Computed values

Ag2PdO2 [Immm] | HSE06+D3 | cell volume V (Z = 2) 131.9 Å³ | volume per atom 13.19 Å³
Rb2LiAlAs2 [P-4m2] | HSE06+D3 | cell volume V 143.5 Å³ | number of atoms in the cell 6 | volume per atom 23.91 Å³
LaSc5Al2O12 [Cm] | SevenNet-0 (machine-learned potential) | cell volume V (40 atoms) 477.6 Å³
Mn2Ga2Ge [P-3m1] | PET-OMat-S (machine-learned potential) | cell volume V (5 atoms) 76.40 Å³